crystal & space group & method & result \\
\hline
tetragonal F8RuZr & P4/mmm, no. 123 & r2SCAN+rVV10 & unit cell volume (10 atoms) 123.5 Å³ \\
PdCu4 & C2/m & SevenNet-l3i5 (machine-learned potential) & unit cell volume 126.2 Å³; number of atoms in the cell 10 \\
Hf3MoW2N6 & R32 & HSE & unit cell volume (hexagonal axes, 36 atoms) 449.2 Å³ \\
tetragonal AuInSc2 & P4/mmm, no. 123 & SCAN & unit cell volume 82.43 Å³; number of formula units Z 1 \\
orthorhombic BCV2 & Cmcm, no. 63 & r2SCAN+rVV10 & unit cell volume (Z = 4) 144.8 Å³; volume per atom 9.050 Å³ \\
orthorhombic C3Hf2Zr & Cmcm, no. 63 & GGA-PBE & unit cell volume (Z = 4) 306.0 Å³ \\
monoclinic F4MgSr & P2_1, no. 4 & RPBE & unit cell volume (Z = 12) 1076 Å³; volume per atom 14.94 Å³ \\
rhombohedral GaIn4P3Sb2 & R3m, no. 160 & GGA-PBEsol & unit cell volume (hexagonal axes) 834.7 Å³; number of formula units Z 3 \\